Computed values

* Cd₃Sc (P6₃/mmc, no. 194): PBEsol unit cell volume 163.7 Å³, number of atoms in the cell 8, volume per atom 20.47 Å³
* cubic perovskite CaCsBr₃ (Pm3̄m, no. 221): r²SCAN+rVV10 unit cell volume (Z = 1) 181.9 Å³
* Ba₄N₂HI (R3̄m, no. 166): MACE-MPA-0 (machine-learned potential) unit cell volume (hexagonal axes, 24 atoms) 684.9 Å³
* CdTaNbO6 (Cm): r2SCAN unit cell volume (Z = 2) 241.5 Å³, volume per atom 13.42 Å³